Within r2SCAN+rVV10, NaLaPo2 (R-3m) is found to have an average Bader volume of Na of 10.6 Å³, an average Bader volume of La of 24.6 Å³ and an average Bader volume of Po of 55.1 Å³.
amorphous Zr61Nb39 oxide was studied in r2SCAN+rVV10 (remark: a learned potential made the glass), where its dielectric constant (electronic part) equals 4.87 and its ε_static equals 25.7.
the ZrFe6Ge6 (10-11) surface (P6/mmm) (outermost layer 2 Ge, subsurface 3 Fe) was studied in r2SCAN, where its magnetic moment within the atomic spheres of the uppermost Fe atoms equals 2.78 Bohr magnetons.
Electrons as charge carriers in Zr(AsO4)F (C2/m) was studied in HSE06+SOC, where its (S²σ/τ)_max at room temperature equals 21 ×10¹⁰ W/(m K² s), its (S²σ/τ)_max at T = 600 K equals 32 ×10¹⁰ W/(m K² s) and its (S²σ/τ)_max at T = 900 K equals 36 ×10¹⁰ W/(m K² s).
Within r2SCAN-L, V3Mo3Pd2 (R32) (remark: doubtful: it includes the strain energy of another functional's geometry) is found to have an enthalpy of formation of 0.00 eV/atom.
Within r2SCAN+rVV10, a-Si0.73H0.27 (ρ = 1.958 g/cm³) (remark: a learned potential made the glass) is found to have a Cahill-Pohl lower limit to the thermal conductivity at room temperature of 0.99 W/m-K, a glass-limit thermal conductivity from Cahill's formula for T ≫ ΘD of 1.1 W/m-K, a longitudinal speed of sound of 6.46 km s⁻¹ and a transverse sound speed cT of 3.76 km s⁻¹.
Within r2SCAN, Ba2MoO3F4 (Cc) (at 300 K) is found to have a heat-carrier mean free path (median) of 10 nm, a median group velocity of heat-carrying phonons of 2.3 km s⁻¹ and a κ-weighted median phonon relaxation time of 4.5 ps.
Nb3Rh on amorphous SiO2 was studied in r2SCAN (remark: a learned potential made the glass), where its eWF equals 4.052 eV and its Φm of the separated electrode equals 3.931 eV.